Calculated properties

| compound | symmetry | case | observed | theory | remark | result |
|---|---|---|---|---|---|---|
| B-terminated aluminium diboride-structured AlB2(10−14)/Zn(0001) interface | - | - | - | r2SCAN+rVV10 | - | ideal work of separation (W_sep) 1.54 J m-2; W_adh (upper limit 2 × metal surface energy) 1.15 J m-2; Young–Dupré contact angle 0 deg; equilibrium interfacial distance d0 1.47 Å |
| Y3InO | Pm-3m | - | - | SG4 | - | lowest zone-center optical phonon frequency (negative if imaginary) 115.3 1/cm |
| orthorhombic MgZn2CrN4 | Pmn21, #31 | - | - | r2SCAN meta-GGA | - | mean onsite force constant of the magnesium atoms 155 N/m; mean onsite force constant of the zinc atoms 148 N/m; mean onsite force constant of the chromium atoms 679 N/m; mean onsite force constant of the nitrogen atoms 271 N/m |
| monoclinic Sr2Co(BO3)2 | C2/m, #12 | - | - | r2SCAN+U | - | electron effective mass mn* (density of states) 19 m_0; Nc at 300 K 2e+21 cm^-3; energy offset of the next same-spin conduction band 0.88 eV; mh* 6.9 m_0; hole DOS effective mass 8.2 m_0; 300 K effective density of valence-band states NV 5.9e+20 cm^-3 |
| Sr6ZrO8 | Fm-3m | (210) surface, ending in O over Sr4O2, from the bulk band edges | - | r2SCAN meta-GGA | - | surface electron affinity (EA) -0.1 eV |
| orthorhombic Ca4GaN | Cmcm, #63 | - | - | r2SCAN+rVV10 | - | B 30.7 GPa |
| tetragonal Bi2OSe2 | P4/nmm, #129 | p-type transport | - | r2SCAN + SOC | The undoped crystal's own electrons and holes change the coefficient by 10 μV/K or more up to 10¹⁹ per cm³ at 600 K and up to 10²⁰ at 900 K, and the second set's often at heavier doping and lower temperature too. Those values, of which some even have their sign reversed, hang on the gap, and on giving electrons and holes the same relaxation time. r2SCAN usually makes a gap too narrow. HSE06 gives these bands a gap of 0.48 eV | thermoelectric power (TEP) at 300 K with doping of 1e+18 per cubic centimetre 472 uV/K; thermoelectric power (TEP) at 300 K with doping of 1e+19 per cubic centimetre 275 uV/K; thermoelectric power (TEP) at 300 K with doping of 1e+20 per cubic centimetre 90 uV/K; thermoelectric power (TEP) at 300 K with doping of 1e+21 per cubic centimetre 60 uV/K |
| cubic RbRaF6 | Pm-3, #200 | +1% uniaxial strain parallel to [001] | - | r2SCAN meta-GGA | - | mass density 5.029 g/cm³; average nearest-neighbor distance ⟨dNN⟩ 2.260 Å; d_min(Ra–first shell) 2.786 Å; longest Ra–X distance (X = first-shell neighbor) 2.807 Å; average lateral strain -0.368 % |
| rhombohedral MnIn2SnO6 | R3, #146 | - | - | HSE06 hybrid DFT | - | calculated direct band gap 1.66 eV; calculated energy gap including spin-orbit interaction 1.66 eV |
| Hg2GeSiAs4 | I-4 | Si vacancy, in the growth that favours it most | - | r2SCAN+rVV10 with HSE06 band edges | - | defect formation energy E^f for a mid-gap Fermi level 1.04 eV |
| BiSb3Se6 | P21/m | interstitial H | - | r2SCAN+rVV10 with HSE06 band edges | - | transition level ε(+/−) measured from the VBM 0.56 eV; transition level ε(+/−) measured down from the CBM 0.27 eV |
| trigonal TiAl | P3m1, #156 | point defect Ta_Ti (site 1 of 5), 1 out of 20 | - | r2SCAN meta-GGA | - | lattice constant a 2.911 Å; cell parameter along the c axis 22.63 Å; mean dopant-site bond length (CN = 12) 2.879 Å; volumetric strain based on volume per atom 0.006 % |
| monoclinic Ga(SO4)(OH) | C2/c, #15 | - | - | r2SCAN meta-GGA | - | mh at 3° to the (100) plane normal 1.7 m_0; hole effective mass at 3° from the c axis 3.5 m_0; mh* along b 3.7 m_0 |
| monoclinic LaCoC2 | Cc, #9 | - | - | r2SCAN meta-GGA | - | dω_max/dP 3.2 cm-1/GPa; −d ln ω_max/d ln V 0.37; lowest mode Grüneisen constant from 50 cm-1 upwards 0.37; bulk modulus 156 GPa |
| gamma-Bi2MoO6 | - | - | density = 8.28 g/cm³ (koechlinite, X-ray density) | r2SCAN meta-GGA | - | modulus of rigidity 45.8 GPa; elastic modulus 103 GPa; Poisson's ratio (μ) 0.12; mass density 8.07 g/cm³; B 45.0 GPa; AU 0.59 |
| Np(SO4)2 | C2/m | - | - | HSE06 hybrid DFT | - | calculated energy gap 3.4 eV |
| orthorhombic MgBeTe2 | Pmn21, #31 | temperature: 600 K | - | r2SCAN+rVV10 | - | a-axis phonon thermal conductivity κph 6.7 W m-1 K-1; phonon thermal conductivity along b 5.2 W m-1 K-1; c-axis lattice thermal conductivity 5.5 W m-1 K-1 |
| MnAu4Al | C2/m | - | - | r2SCAN meta-GGA | - | C11 194 GPa; C12 128 GPa; C13 109 GPa; C22 150 GPa; C23 134 GPa; C33 167 GPa |
| MgV3O7 | Pnma | - | - | r2SCAN+U shifted to the HSE06 gap | - | energy at which direct absorption first reaches 1 per micrometre 3.84 eV; calculated energy difference ΔE (absorption onset minus band gap) 0.00 eV; energy at which direct absorption first reaches 10 per micrometre 4.42 eV; linear absorption coefficient (direct transitions, 589 nm) 0.00 per μm; maximum theoretical PV efficiency for a 0.5-micrometer-thick absorber (direct absorption only) 0.2 % |
| orthorhombic KFe2S3 | Cmcm, #63 | - | - | r2SCAN shifted to the HSE06 gap | - | calculated energy difference ΔE (absorption onset minus band gap) 0.11 eV; energy at which direct absorption first reaches 10 per micrometre 2.56 eV; linear absorption coefficient (direct transitions, 589 nm) 0.00 per μm; maximum theoretical PV efficiency for a 0.5-micrometer-thick absorber (direct absorption only) 12.1 % |
| tetragonal Mg2Pd9Sn | P4/mmm, #123 | - | - | r2SCAN meta-GGA | - | C_abs/V of a small sphere in water (400–700 nm) 16 μm²/μm³; C_abs/V of a small sphere in water (700–1350 nm) 4.8 μm²/μm³ |
| ScPd2ZnAl2 | P-3m1 | - | - | r2SCAN meta-GGA | - | C11 221 GPa; C12 111 GPa; C13 75.9 GPa; C33 138 GPa; C44 28.3 GPa; C14 9.3 GPa |
| monoclinic V2CoIrSi2 | Pm, #6 | - | - | r2SCAN + SOC | - | hole-band spin splitting 0.00 meV; valence-band spin-splitting coefficient α 0.07 eV Å; conduction-band spin splitting 0.00 meV |
| tetragonal Ba3SrNiO5 | P4/nmm, #129 | - | - | r2SCAN+U, with HSE06's ε∞ | - | highest Γ-point phonon frequency including LO–TO splitting 524 1/cm; spectral width with ε′ < 0 between 30 and 330 cm⁻¹ 127 1/cm |